Calculated properties

Compound	Space group	Theory	Calculated band gap [eV]
Sc2InAlN4	P4mm	ωB97X	6.18
Al₅NAs₄	Cm	HISS	1.70
Ca4Ta2O9	P-3c1	HSE06	6.28
K₆O₃F	P2₁/m	HSE06	0.00